DFT results

CdMgTe2 [I-42d, No. 122], Li replacing Mg by DD-RSH-CAM (remark: further charges may be stable) -> transition level above valence band (+1/-1) 0.55 eV, transition level below conduction band (+1/-1) 2.43 eV
Sc2CF2 [P-3m1], Zr on Sc's site by r2SCAN+rVV10 with HSE06 band edges -> transition level above valence band (+1/0) 1.85 eV, transition level below conduction band (+1/0) 0.01 eV
rock-salt PbSe [Fm-3m], Er on Pb's site by r2SCAN+rVV10 with HSE06 band edges (remark: further charges may be stable; 4f levels left out) -> transition level above valence band (+1/0) 0.72 eV, transition level below conduction band (+1/0) 0.00 eV
Cd3Te4Zn [I-42m, No. 121], Te antisite on the Cd site, 4d site at (0, 0.5, 0.25) by r2SCAN+rVV10 with HSE06 band edges -> transition level above valence band (+2/+1) 0.13 eV, transition level below conduction band (+2/+1) 1.58 eV, transition level above valence band (+1/0) 0.48 eV, transition level below conduction band (+1/0) 1.23 eV, transition level above valence band (0/-1) 1.37 eV, transition level below conduction band (0/-1) 0.34 eV
cristobalite-type BPO4 [I-4], interstitial O by r2SCAN with HSE06 band edges (remark: further charges may be stable) -> transition level above valence band (+1/0) 1.68 eV, transition level below conduction band (+1/0) 7.84 eV, transition level above valence band (0/-1) 4.81 eV, transition level below conduction band (0/-1) 4.71 eV, transition level above valence band (-1/-2) 6.14 eV, transition level below conduction band (-1/-2) 3.37 eV
amorphous La2O3, interstitial C, mean over sites by DFT (r2SCAN) (remark: the same calculation in HSE06 failed its lab check; a learned potential made the glass) -> transition level above valence band (+4/+3) 2.89 eV, transition level above valence band (+3/+2) 1.43 eV, transition level above valence band (+2/+1) 2.90 eV, transition level above valence band (+1/0) 2.72 eV, transition level above valence band (0/-1) 2.53 eV, transition level above valence band (-1/-2) 2.68 eV
La3O6Y [R-3, No. 148], native O interstitial by r2SCAN with HSE06 band edges -> transition level above valence band (0/-2) 1.99 eV, transition level below conduction band (0/-2) 3.39 eV
Al2O4Zn spinel, Mn replacing Zn by hybrid DFT (HSE06) -> transition level above valence band (+2/+1) 0.41 eV, transition level below conduction band (+2/+1) 5.57 eV, transition level above valence band (+1/0) 1.54 eV, transition level below conduction band (+1/0) 4.45 eV
CsNaO3Ti [Cmcm, No. 63], Ba replacing Cs by hybrid DFT (HSE06) (remark: further charges may be stable) -> transition level above valence band (+1/0) 4.50 eV, transition level below conduction band (+1/0) 0.66 eV
KTaP2O6(P2O7) [P212121], interstitial H by r2SCAN with HSE06 band edges -> transition level above valence band (+1/0) 3.95 eV, transition level below conduction band (+1/0) 1.48 eV
Bi2Si3O9 [P63/m], N on O's site, site 12i at 0.08 0.66 0.61 by hybrid DFT (HSE06) -> transition level above valence band (+1/0) 0.67 eV, transition level below conduction band (+1/0) 4.41 eV, transition level above valence band (0/-1) 1.86 eV, transition level below conduction band (0/-1) 3.23 eV
Cu2GeS4Sr [P3_221, No. 154], Sr antisite on the Cu site by hybrid DFT (HSE06) -> transition level above valence band (+1/-1) 1.83 eV, transition level below conduction band (+1/-1) 0.55 eV